crystal	space group	functional	unit cell volume (Z = 1) [Å³]
CsIBrF	P4mm	r2SCAN+rVV10	139.6